First-principles data

r2SCAN run on cobalt phosphosulphide (CoPS) [P2₁3] finished: unit cell volume = 157.6 Å³, number of formula units Z = 4, volume per atom = 13.13 Å³
HSE06 run on Ge₂SiC [I4̄2d] finished: unit cell volume = 257.1 Å³, number of formula units Z = 4, volume per atom = 16.07 Å³
r2SCAN run on Co₃Ga₂Ge₂ [R3̄m] finished: unit cell volume (hexagonal axes, Z = 3) = 267.2 Å³
PBEsol run on LiSr₂Pt₂ [Immm] finished: unit cell volume = 227.4 Å³, number of atoms in the cell = 10, volume per atom = 22.74 Å³
HSE06 run on CaMg₃Au₄ [P4/mmm] finished: unit cell volume = 155.3 Å³, number of formula units Z = 1
MACE-MPA-0 (machine-learned potential) run on Y₃Ni [Cmcm] finished: unit cell volume = 423.4 Å³, number of formula units Z = 4
r2SCAN run on Hf₅Sn₃H₈ [P3̄m1] finished: unit cell volume = 204.3 Å³, number of formula units Z = 1
PBEsol run on RuAu₄Cu₃ [Pmmm] finished: unit cell volume = 116.5 Å³, number of formula units Z = 1
LDA run on Bi₂O₂(SO₄) [C2/c] finished: unit cell volume (Z = 4) = 451.1 Å³
LAK run on RbTl₂Bi [Fm3̄m] finished: unit cell volume = 616.2 Å³, number of formula units Z = 4, volume per atom = 38.51 Å³
r2SCAN run on MgZnF4 [Cmcm] finished: unit cell volume = 305.3 Å³, number of formula units Z = 4, volume per atom = 12.72 Å³
rVV10 run on C₁₈H₁₂AuS₁₂ [P1̄] finished: unit cell volume (43 atoms) = 552.1 Å³